First-principles data

compound  system  method  net spin moment at charge 0 [μB]
zinc blende SiC  P–Al complex (PSi–AlSi)  HSE06  0